Simulation summary

Task: estimate the BEEF-vdW result for Ba3SnS4 [P4/mmm].
Answer: volume of the unit cell (Z = 1) 255.5 Å³

Task: estimate the GGA-PBEsol result for GaAlCO [P3m1].
Answer: volume of the unit cell (Z = 1) 47.87 Å³

Task: estimate the HSE06 result for CsSbF₆ [P6₃mc].
Answer: volume of the unit cell 421.0 Å³ and number of atoms in the cell 16

Task: estimate the MACE-MPA-0 (machine-learned potential) result for AuAg₂InSn₄ [P-3m1].
Answer: volume of the unit cell (8 atoms) 203.7 Å³

Q: What does MACE-MPA-0 (machine-learned potential) give for SmCoGe [P4/nmm]?
A: The volume of the unit cell is 116.4 Å³ and the number of atoms in the cell is 6.

Task: estimate the r²SCAN+rVV10 result for Th₃RuTe₂ [C2/m].
Answer: volume of the unit cell (24 atoms) 727.4 Å³

Task: estimate the GGA-PBEsol result for Fe₂PtNi₃ [P4/mmm].
Answer: volume of the unit cell (6 atoms) 69.54 Å³

Q: What does r²SCAN+SOC give for RhPt₂Al₄ [R-3m]?
A: The volume of the unit cell (hexagonal axes, Z = 3) is 315.9 Å³.

Task: estimate the GGA-PBEsol result for ordered Mg₁.₅Zn₀.₅Pd [Cmmm].
Answer: volume of the unit cell 192.1 Å³ and number of atoms in the cell 12

Task: estimate the GGA-PBEsol result for HfSnS₄ [Cmmm].
Answer: volume of the unit cell (12 atoms) 269.9 Å³ and volume per atom 22.49 Å³

Task: estimate the r²SCAN-L result for TlCdRhI₆ [P312].
Answer: volume of the unit cell 357.4 Å³ and number of atoms in the cell 9

Task: estimate the r²SCAN+U result for Sr₂MnMoO₆ [P1].
Answer: volume of the unit cell 252.2 Å³, number of formula units Z 2 and volume per atom 12.61 Å³